At the GGA-PBEsol level, Nb4MoGaAl2 [I4/mcm, tetragonal] shows an ω_log of 16.0 meV, a clean-limit London penetration depth of 94 nm, a ξ_clean of 28 nm, a Fermi-surface variation of the superconducting energy gap Δ of 50 % and a product λ⟨ω²⟩ of EPC constant and mean square phonon frequency of 289 meV².